PBE predicts that Sr2ZrTiO6 (space group P4mm) has a volume of the unit cell of 135.8 Å³ and a number of atoms in the cell of 10.
r2SCAN gives Ce3NiSi3 (space group Imm2) a volume of the unit cell (Z = 2) of 308.6 Å³.
LDA gives CuGe2TiO5 (space group P3m1) a unit-cell volume (Z = 1) of 114.4 Å³.
PBE gives SiGeO4 (space group C2221) a unit cell volume of 366.2 Å³, a number of atoms in the cell of 24 and a volume per atom of 15.26 Å³.
r2SCAN+rVV10 predicts that chalcopyrite TlAgSe2 (space group I-42d) has a volume of the unit cell of 459.2 Å³ and a number of formula units Z of 4.
PBEsol gives MgHg3S4 (space group R3m) a conventional cell volume (hexagonal axes, 24 atoms) of 592.8 Å³ and a volume per atom of 24.70 Å³.
MS2 gives TaAu3 (space group P-6m2) a conventional cell volume (Z = 1) of 68.97 Å³ and a volume per atom of 17.24 Å³.
PBEsol predicts that TaNi2Ge3 (space group P4/mmm) has a unit cell volume of 84.25 Å³ and a number of atoms in the cell of 6.
PBE+U predicts that KNb2VO8 (space group Pmmn) has a cell volume V (Z = 2) of 375.6 Å³.
r2SCAN gives Hf2SnGeO8 (space group P2) a conventional cell volume of 154.9 Å³ and a number of formula units Z of 1.
PBE0 predicts that yttrium gallium garnet (Y3Ga5O12) has a cell volume of 1850 Å³ and a number of atoms in the cell of 160.
PBE predicts that Li2MgNb2O7 (space group I4/mmm) has a unit cell volume of 282.2 Å³ and a number of atoms in the cell of 24.